{"formula": "51R-SiC", "case": "(01-12) surface plane, outermost layer a half-occupied layer of Si2C2, subsurface Si2C2 and Si3C3", "xc": "r²SCAN", "mean surface excess energy per unit area [J/m2]": 3.33, "half the trace of the mean surface stress tensor (tensile positive) [N/m]": -0.2, "observed": "SiC (phase not stated): mean surface energy = 2.8 J/m² (ceramic)"}
{"formula": "TiNbFe4", "sg": "F-43m", "case": "(110) surface, ending in 2 Fe over TiNbFe2 and, on the other side, ending in TiNbFe2 over 2 Fe", "xc": "r²SCAN", "mean surface excess energy per unit area [J/m2]": 2.66, "half the trace of the mean surface stress tensor (tensile positive) [N/m]": 1.8}
{"formula": "LaCuAl3", "sg": "I4mm", "case": "(112) surface, ending in Cu over LaAl2 and, on the other side, ending in Al over LaAl2", "xc": "r²SCAN", "mean surface excess energy per unit area [J/m2]": 1.28, "half the trace of the mean surface stress tensor (tensile positive) [N/m]": 0.7}
{"formula": "In2BiSb (indium bismuth antimonide)", "sg": "I-42d", "case": "(101) surface plane, outermost layer a half-occupied layer of Bi, subsurface In", "xc": "r²SCAN+rVV10", "mean surface excess energy per unit area [J/m2]": 0.58, "half the trace of the mean surface stress tensor (tensile positive) [N/m]": 0.9}
{"formula": "CsCl-type TmZn", "case": "(111) surface plane, outermost layer Tm, subsurface Zn and, on the other side, outermost layer Zn, subsurface Tm", "xc": "r²SCAN", "mean surface excess energy per unit area [J/m2]": 1.44, "half the trace of the mean surface stress tensor (tensile positive) [N/m]": 1.0}
{"formula": "ZrTiNi2Cu2Al2", "sg": "P-4m2", "case": "(001) surface, ending in ZrAl over NiCu and, on the other side, ending in NiCu over TiAl", "xc": "r²SCAN", "mean surface excess energy per unit area [J/m2]": 2.12, "half the trace of the mean surface stress tensor (tensile positive) [N/m]": 3.2}
{"formula": "AgCd2InS4 (silver cadmium indium sulfide)", "sg": "Cm", "case": "(001) surface plane, outermost layer Cd, subsurface S and, on the other side, outermost layer Ag, subsurface S", "xc": "r²SCAN+rVV10", "mean surface excess energy per unit area [J/m2]": 0.53, "half the trace of the mean surface stress tensor (tensile positive) [N/m]": -0.3}
{"formula": "TbAuGe (terbium gold germanide)", "sg": "P6_3mc", "case": "(10-12) surface plane, outermost layer Au, subsurface Ge and 2 Tb and, on the other side, outermost layer Ge, subsurface Au and 2 Tb", "xc": "r²SCAN", "mean surface excess energy per unit area [J/m2]": 1.16, "half the trace of the mean surface stress tensor (tensile positive) [N/m]": 1.0}
{"formula": "Ta5B2P", "sg": "I4/mcm", "case": "(110) surface, ending in half a plane of Ta over Ta2P2 and, on the other side, ending in half a plane of Ta over B", "xc": "r²SCAN", "mean surface excess energy per unit area [J/m2]": 3.26, "half the trace of the mean surface stress tensor (tensile positive) [N/m]": 3.6}
{"formula": "C15 LaRu2", "sg": "Fd-3m", "case": "(100) surface, ending in 2 Ru over La and, on the other side, ending in La over 2 Ru", "xc": "r²SCAN", "mean surface excess energy per unit area [J/m2]": 1.55, "half the trace of the mean surface stress tensor (tensile positive) [N/m]": 2.1}
{"formula": "Hg4Te3S", "sg": "P-4m2", "case": "(001) surface, ending in half a plane of Hg over Te, Hg and S and, on the other side, ending in half a plane of Hg over Te, Hg, Te, Hg and S", "xc": "r²SCAN+rVV10", "mean surface excess energy per unit area [J/m2]": 0.23, "half the trace of the mean surface stress tensor (tensile positive) [N/m]": 0.3}
{"formula": "Ti3AlC (titanium aluminum carbide)", "sg": "Cmcm", "case": "(010) surface plane, outermost layer 2 Ti, subsurface Ti and, on the other side, outermost layer 2 Al, subsurface 2 Ti", "xc": "r²SCAN", "mean surface excess energy per unit area [J/m2]": 2.20, "half the trace of the mean surface stress tensor (tensile positive) [N/m]": 1.8}
{"formula": "Co2VSi", "sg": "Fm-3m", "case": "(100) surface, ending in 2 Co over VSi and, on the other side, ending in VSi over 2 Co", "xc": "r²SCAN", "mean surface excess energy per unit area [J/m2]": 2.67, "half the trace of the mean surface stress tensor (tensile positive) [N/m]": 4.2}
{"formula": "Nd3S4", "sg": "I-43d", "case": "(211) surface, ending in S over S and Nd and, on the other side, ending in S over Nd", "xc": "r²SCAN", "mean surface excess energy per unit area [J/m2]": 0.71, "half the trace of the mean surface stress tensor (tensile positive) [N/m]": 0.9}
{"formula": "Ir2B3 (iridium boride)", "sg": "P6_3/mmc", "case": "(0001) surface plane, outermost layer Ir, subsurface B and, on the other side, outermost layer B, subsurface Ir", "xc": "r²SCAN", "mean surface excess energy per unit area [J/m2]": 2.63, "half the trace of the mean surface stress tensor (tensile positive) [N/m]": -3.0}
{"formula": "Cu2CdSiTeSe3", "sg": "Cm", "case": "(001) surface, ending in half a plane of Cu over 2 Se and, on the other side, ending in half a plane of Cu over Te", "xc": "r²SCAN", "mean surface excess energy per unit area [J/m2]": 0.29, "half the trace of the mean surface stress tensor (tensile positive) [N/m]": 0.1}
{"formula": "ScTi9N9 (scandium titanium nitride)", "sg": "P-1", "case": "(010) surface plane, outermost layer Ti, subsurface TiN and, on the other side, outermost layer TiN, subsurface TiN, TiN, TiN and ScN", "xc": "r²SCAN", "mean surface excess energy per unit area [J/m2]": 2.86, "half the trace of the mean surface stress tensor (tensile positive) [N/m]": 0.3}
{"formula": "C22H34Co2N2O20", "sg": "P-1", "case": "(10-1) surface plane, outermost layer H, subsurface CO and O and, on the other side, outermost layer CoO2, subsurface H", "xc": "r²SCAN+rVV10", "mean surface excess energy per unit area [J/m2]": 0.54, "surface LUMO depth below the bulk conduction band minimum [eV]": 0.74, "half the trace of the mean surface stress tensor (tensile positive) [N/m]": 0.1}
{"formula": "PbAl2O4 (lead aluminum oxide)", "sg": "Ama2", "case": "(010) surface plane, outermost layer Pb, subsurface 2 O and, on the other side, outermost layer 2 Al, subsurface 3 O", "xc": "r²SCAN", "mean surface excess energy per unit area [J/m2]": 1.15, "filled surface-state position with respect to the VB maximum [eV]": 0.50, "surface LUMO depth below the bulk conduction band minimum [eV]": 0.26, "half the trace of the mean surface stress tensor (tensile positive) [N/m]": 0.2}
{"formula": "Ca2PdAuAs2 (calcium palladium gold arsenide)", "sg": "P-6m2", "case": "(0001) surface plane, outermost layer a half-occupied layer of Ca, subsurface PdAs and, on the other side, outermost layer a half-occupied layer of Ca, subsurface AuAs", "xc": "r²SCAN", "mean surface excess energy per unit area [J/m2]": 1.02, "half the trace of the mean surface stress tensor (tensile positive) [N/m]": -0.7}
{"formula": "Sr6Ga5N (strontium gallium nitride)", "sg": "R-3c", "case": "(10-11) surface plane, outermost layer Ga, subsurface Sr, SrGa (out of Sr2Ga) and Sr and, on the other side, outermost layer Ga, subsurface Sr, Sr (out of Sr2Ga) and Sr", "xc": "r²SCAN", "mean surface excess energy per unit area [J/m2]": 0.80, "half the trace of the mean surface stress tensor (tensile positive) [N/m]": 0.2}